r2SCAN predicts that cubic Th3Ni3Sn4 (I-43d) has a C_abs/V of a small sphere in water (400–700 nm) of 12 μm²/μm³ and a C_abs/V of a small sphere in water (700–1350 nm) of 6.1 μm²/μm³.